Computed values

Calculations on antiperovskite BiSr3N (temperature: 300) with Boltzmann equation in r2SCAN+rVV10 yield an isotropically averaged lattice contribution to the thermal conductivity at 300 K (vdW-corrected r2SCAN) of 3.08 W/(m K), a smallest eigenvalue of the κ_L tensor at 300 K (r2SCAN-BTE) of 3.08 W/(m K), a r2SCAN Boltzmann-transport lattice thermal conductivity anisotropy (highest/lowest direction) at 300 K of 1.00, an average phonon linewidth-to-frequency ratio at 300 K from the Boltzmann transport equation with r2SCAN of 3.0 % and a coherence fraction κ_C/(κ_P + κ_C) at 300 K from r2SCAN BTE calculations of 7 %.